DFT results

When löllingite-type ruthenium diarsenide (+2% biaxial strain in the (001) plane) is calculated with GGA-PBEsol, the maximum first-shell Ru–neighbour separation r_max is 2.492 Å and the ε_⊥ (normal to the (001) plane) is -0.991 %.